DFT results

Task: estimate the DFT (r2SCAN) result for a neutral vacancy on the nitrogen sublattice (VN) in MgAlON (Pca2_1) (N-rich).
Answer: unrelaxed formation energy 6.10 eV and change of net moment 1 μB

Task: estimate the DFT (r2SCAN) result for a neutral Ti vacancy in AlTi4N3 (P63/mmc) (site 4f at 1/3 2/3 0.05, Ti-rich).
Answer: unrelaxed formation energy 4.38 eV and change of net moment 0.0 μB

Task: estimate the DFT (r2SCAN) result for a neutral vacancy on the silver sublattice (VAg) in ScAg2 (I4/mmm) (Ag-rich).
Answer: unrelaxed formation energy 1.47 eV and change of net moment 0.0 μB

Task: estimate the DFT (r2SCAN) result for a neutral S vacancy in V3S4 (P63/m) (site 6h at 0.36 0.31 0.25, S-rich).
Answer: unrelaxed formation energy 3.72 eV and change of net moment 1 μB

Task: estimate the DFT (r2SCAN) result for a neutral vacancy on the aluminum sublattice (VAl) in Nb4AlC3 MAX phase (Al-rich).
Answer: unrelaxed formation energy 2.28 eV and change of net moment 0.0 μB

Q: What does DFT (r2SCAN) give for a neutral vacancy on the oxygen sublattice (VO) in Ti3SnO7 (P2_1/m) (2e site (0.34, 0.25, 0.45), under O-rich conditions) (remark: Another defect let the crystal relax to a form that is 3 meV per atom lower, so the crystal is unstable at 0 K)?
A: The unrelaxed formation energy is 4.87 eV and the change of net moment is 0.0 μB.

Task: estimate the r2SCAN+rVV10 result for a neutral O vacancy in NaOH (P21/m) (O-rich) (remark: Another defect let the crystal relax to a form that is 4 meV per atom lower, so the crystal is unstable at 0 K, and these numbers are for the undistorted form).
Answer: unrelaxed formation energy 5.00 eV and change of net moment 0.0 μB